Mn(BH4)2 (P-4n2); r²SCAN; distance to the convex hull: 6 meV/atom; cohesive energy Ec: 3.23 eV/atom; ρ: 1.54 g cm⁻³
C₆H₄ClN₃O₄ (No. 4); r2SCAN+rVV10; distance to the convex hull: 546 meV/atom; cohesive energy Ec: 4.75 eV/atom; ρ: 1.89 g cm⁻³